BaAu2F12 (P1) was studied in r2SCAN+rVV10, where its energy above hull equals 0.0 meV/atom, its cohesive energy equals 3.11 eV/atom, its density equals 5.65 g/cm³ and its formation energy with spin-orbit coupling equals -1.776 eV/atom.